DFT results

monoclinic HfO2 (P21/c), N on O's site next to a vacancy of O
functional: DFT (r2SCAN)
remark: the host may rearrange around N_O–v_O(+5); the host may rearrange around N_O(+3)
binding energy (positive if they attract) (N_O(+3) + v_O(+2) → N_O–v_O(+5)): -0.59 eV

HfZrO4 (Pc), Mg on Hf's site next to Y on Hf's site, an ordered alloy
functional: hybrid DFT (HSE06)
remark: Mg_Hf–Y_Hf(-3) can rearrange into a lower defect; Mg_Hf–Y_Hf can rearrange into a lower defect
binding energy (positive if they attract) (Mg_Hf(-2) + Y_Hf(-1) → Mg_Hf–Y_Hf(-3)): -0.27 eV